Calculated properties

## In2B2As3Sb (Cm)
OFR2 results
density of states within about 0.4 eV of the Fermi energy: 0.163 states/eV per atom

## HfSnPt2S8 (P2/m), +2% biaxial strain in the (001) plane, other dimensions held
TM results
density of states within about 0.4 eV of the Fermi energy: 0.222 states/eV per atom

## Ta3Ir5 (Pbam)
DFT (LDA) results
density of states within about 0.4 eV of the Fermi energy: 0.685 states/eV per atom

## Cu3Co4Ni5 (Pmm2), at 5 GPa
DFT-r2SCAN results
density of states within about 0.4 eV of the Fermi energy: 0.916 states/eV per atom
electron spin polarization in an energy window around E_F: -68.43 %
max. atomic spin moment m_s: 1.990 μB

## ordered Cu2Al0.5Ga0.5S3 (Cm), +1.2% biaxial strain in the (001) plane
HISS results
density of states within about 0.4 eV of the Fermi energy: 0.331 states/eV per atom
energy difference ΔE with respect to the unstrained lattice: 2.000 meV per atom
mean in-plane stress (negative in compression): 1.574 GPa

## Y2Cu4AlGe3 (P-4m2), indium-for-aluminum substitution, 1 in 4
DFT-HSE06 results
density of states within about 0.4 eV of the Fermi energy: 0.265 states/eV per atom

## V2Pd (Fd-3m)
LDA (VWN) results
density of states within about 0.4 eV of the Fermi energy: 0.980 states/eV per atom

## ScCoFeGe2 (I-4m2)
DFT-r2SCAN results
density of states within about 0.4 eV of the Fermi energy: 0.640 states/eV per atom

## CrGeAl2 (I4/mmm), +3.6% shear strain between [100] and [001]
MS-B86bl results
density of states within about 0.4 eV of the Fermi energy: 0.450 states/eV per atom
max. atomic spin moment m_s: 2.518 μB

## CaCu3Ir4O12 (Im-3), iron-for-copper substitution, 1 in 6
DFT-r2SCAN results
remark: doubtful: the average over energy may be far from the value at the Fermi level itself, and can even change the other way
density of states within about 0.4 eV of the Fermi energy: 0.458 states/eV per atom

## CuPbGeAs3 (P1)
r2SCAN+rVV10 results
density of states within about 0.4 eV of the Fermi energy: 0.177 states/eV per atom

## Nb2Mn (I4/mcm)
DFT-PBEsol results
density of states within about 0.4 eV of the Fermi energy: 1.289 states/eV per atom
electron spin polarization in an energy window around E_F: -0.44 %
max. atomic spin moment m_s: 0.553 μB

## Sc2Cu3RhSi4 (C222)
DFT-PBEsol results
density of states within about 0.4 eV of the Fermi energy: 0.437 states/eV per atom
Voigt–Reuss–Hill shear modulus: 60.31 GPa
E_Hill: 158.6 GPa
highest zone-center phonon frequency of the computed cell: 507.0 cm^-1
enthalpy of mixing ΔH_mix from the I4/mmm end members ScRh2Si2 and ScCu2Si2: 23.75 meV per atom
Poisson's ratio (Voigt–Reuss–Hill average): 0.315

## Mg4Ta3TiN8 (R-3m), oxygen-for-nitrogen substitution (next to 3 Mg, 2 Ta and 1 Ti), 1 in 16
DFT-HSE06 results
remark: doubtful: the cell isn't fully relaxed
density of states within about 0.4 eV of the Fermi energy: 0.215 states/eV per atom

## Pd3NiSi4 (Pm)
MS1 results
density of states within about 0.4 eV of the Fermi energy: 0.284 states/eV per atom

## Ag4AuSn (C2)
DFT-HSE06 results
density of states within about 0.4 eV of the Fermi energy: 0.227 states/eV per atom

## Ca8Ga2Si (C2/m)
BEEF-vdW results
density of states within about 0.4 eV of the Fermi energy: 0.614 states/eV per atom

## cabriite (Pd2CuSn)
DFT-HSE06 results
density of states within about 0.4 eV of the Fermi energy: 0.379 states/eV per atom

## Fe6Co3Pt4Ni3 (Cmmm), iridium-for-cobalt substitution (next to 8 Fe and 4 Pt), 1 in 6
mBEEF results
density of states within about 0.4 eV of the Fermi energy: 0.619 states/eV per atom
electron spin polarization in an energy window around E_F: -53.06 %
total magnetization of the cell: 54.99 μB
max. atomic spin moment m_s: 3.195 μB

## ZrTe2 (Cmc21)
r2SCAN+D3(BJ) results
remark: doubtful
density of states within about 0.4 eV of the Fermi energy: 0.255 states/eV per atom

## CrPt9Cu2 (P4/mmm), neutral platinum vacancy (site 3 of 4), 48-atom cell
GAM results
density of states within about 0.4 eV of the Fermi energy: 1.033 states/eV per atom
electron spin polarization in an energy window around E_F: 19.68 %
total magnetization of the cell: 12.99 μB
max. atomic spin moment m_s: 2.946 μB

## SnSi3C (R3m), neutral silicon vacancy (site 6 of 6), 40-atom cell
HSE03 results
density of states within about 0.4 eV of the Fermi energy: 0.119 states/eV per atom

## Ba2CaIn2Sb4 (C2/m), neutral Sb vacancy (7-fold site), 36-atom cell
DFT-r2SCAN results
density of states within about 0.4 eV of the Fermi energy: 0.211 states/eV per atom

## Nb3SeS (Cmcm)
vdW-DF-C09 results
density of states within about 0.4 eV of the Fermi energy: 0.534 states/eV per atom